SOGGA predicts that Ge₇C (Amm2) (+0.8% biaxial strain in the (001) plane) has a density of states within about 0.2 eV of the Fermi level of 0.143 states/eV per atom, an energy relative to the unstrained cell of 0.925 meV/atom and a mean in-plane stress, positive in tension of 0.979 GPa.